Within HSE06 + spin-orbit coupling, electron carriers in B12 Br1 H12 K3 in R$\bar{3}$m, #166 is found to have a maximum S²σ/τ at 300 K of 2.8 ×10¹⁰ W/(m K² s), a maximum S²σ/τ at 600 K of 7.5 ×10¹⁰ W/(m K² s) and a maximum S²σ/τ at 900 K of 14 ×10¹⁰ W/(m K² s). Within HSE06 + spin-orbit coupling, p-type conduction in nordenskiöldine (CaSn(BO$_3$)$_2$) is found to have a maximum S²σ/τ at 300 K of 26 ×10¹⁰ W/(m K² s), a maximum S²σ/τ at 600 K of 40 ×10¹⁰ W/(m K² s) and a maximum S²σ/τ at 900 K of 43 ×10¹⁰ W/(m K² s). P-type conduction in ordered CaTe$_{0.8}$Se$_{0.2}$ in Immm, #71 was studied in r2SCAN + spin-orbit coupling, where its maximum PF/τ at 300 K with a Seebeck coefficient of at least 100 μV/K in magnitude equals 4.2 ×10¹⁰ W/(m K² s). Within HSE06 + spin-orbit coupling, electron carriers in Al1 F4 K1 in P4/mmm, #123 is found to have a maximum S²σ/τ at 300 K of 3.1 ×10¹⁰ W/(m K² s), a maximum S²σ/τ at 600 K of 8.7 ×10¹⁰ W/(m K² s) and a maximum S²σ/τ at 900 K of 16 ×10¹⁰ W/(m K² s). Within HSE06 + spin-orbit coupling, p-type conduction in Ca2 O6 Pt1 Sn1 in P2$_1$/c, #14 is found to have a maximum PF/τ at 300 K with a Seebeck coefficient of at least 100 μV/K in magnitude of 6.4 ×10¹⁰ W/(m K² s). Within HSE06 + spin-orbit coupling, p-type conduction in ordered Mg$_{0.75}$Cd$_{0.25}$O in Pmmm, #47 is found to have a maximum S²σ/τ at 300 K of 10 ×10¹⁰ W/(m K² s), a maximum S²σ/τ at 600 K of 25 ×10¹⁰ W/(m K² s) and a maximum S²σ/τ at 900 K of 46 ×10¹⁰ W/(m K² s). Within r2SCAN + spin-orbit coupling, holes in PtSO4 in P42/m is found to have a maximum S²σ/τ at 300 K of 14 ×10¹⁰ W/(m K² s), a maximum S²σ/τ at 600 K of 21 ×10¹⁰ W/(m K² s) and a maximum S²σ/τ at 900 K of 21 ×10¹⁰ W/(m K² s). Within r2SCAN + spin-orbit coupling, electron carriers in Ca2 Sb1 in I4/mmm, #139 (remark: The undoped crystal's own electrons and holes change the coefficient by 10 μV/K or more up to 10¹⁹ per cm³ at 300 K, up to 10²⁰ at 600 K and up to 10²⁰ at 900 K, and the second set's often at heavier doping and lower temperature too. Those values hang on the gap, and on giving electrons and holes the same relaxation time. r2SCAN usually makes a gap too narrow. HSE06 gives these bands a gap of 0.43 eV) is found to have a maximum PF/τ at 900 K with a Seebeck coefficient of at least 100 μV/K in magnitude of 18 ×10¹⁰ W/(m K² s). Electron carriers in Al2 Ca1 F2 O8 Sr5 in Fmm2, #42 was studied in HSE06 + spin-orbit coupling, where its maximum S²σ/τ at 300 K equals 2.6 ×10¹⁰ W/(m K² s), its maximum S²σ/τ at 600 K equals 7.1 ×10¹⁰ W/(m K² s) and its maximum S²σ/τ at 900 K equals 13 ×10¹⁰ W/(m K² s). Electron carriers in Rh1 Si1 Te1 in P2$_1$/c, #14 was studied in HSE06 + spin-orbit coupling, where its maximum PF/τ at 300 K with a Seebeck coefficient of at least 100 μV/K in magnitude equals 17 ×10¹⁰ W/(m K² s). Electron carriers in Al2 As2 Cs2 O9 in P$\bar{1}$, #2 was studied in r2SCAN + spin-orbit coupling, where its maximum S²σ/τ at 300 K equals 2.9 ×10¹⁰ W/(m K² s), its maximum S²σ/τ at 600 K equals 7.9 ×10¹⁰ W/(m K² s) and its maximum S²σ/τ at 900 K equals 14 ×10¹⁰ W/(m K² s). P-type conduction in B6 Ba1 F2 O24 Si3 Y6 in P3m1, #156 was studied in HSE06 + spin-orbit coupling (remark: The holes are so heavy that they may hop rather than move in bands, which the calculation assumes), where its maximum S²σ/τ at 300 K equals 8.5 ×10¹⁰ W/(m K² s).